crystal	space group	case	theory	result
vacancy-ordered double perovskite Cs2TeCl6	-	free holes	r²SCAN + spin-orbit coupling	Seebeck coefficient S at T = 600 K and doping concentration 1e+18 cm⁻³ 759 uV/K; Seebeck coefficient S at T = 600 K and doping concentration 1e+19 cm⁻³ 560 uV/K; Seebeck coefficient S at T = 600 K and doping concentration 1e+20 cm⁻³ 361 uV/K; Seebeck coefficient S at T = 600 K and doping concentration 1e+21 cm⁻³ 156 uV/K
BaPd(PO4)2	R-3	-	r²SCAN	bandgap pressure coefficient αP 15.6 meV/GPa; calculated band gap volume deformation potential -1.00 eV; calculated change in the smallest direct energy gap per unit volumetric strain -1.11 eV; incompressibility K 64.2 GPa